Simulation summary

YNbF6 (P-1) by r2SCAN+rVV10 -> net magnetization 0.00 μB per atom
Cs2AmCl4 (I4/mmm) by r2SCAN+rVV10 -> net magnetization 1.00 μB per atom
Na2Ni3 (C2/m) by DFT (PBEsol) -> net magnetization 0.21 μB per atom
K2Cr3Hf4Si3O24 (C2) by PBE0 -> net magnetization 0.00 μB per atom
PbPaBr6 (R-3) by r2SCAN+rVV10 -> net magnetization 0.12 μB per atom
Y2FeSi (Amm2) by r2SCAN meta-GGA -> net magnetization 0.50 μB per atom
Cu2Co3PtAl2 (Pmmm), in the Ir2Co3PtAl2 lattice by DFT (PBEsol) -> net magnetization 0.44 μB per atom
hexaindium heptasulfide (Pmmn) by r2SCAN meta-GGA -> net magnetization 0.00 μB per atom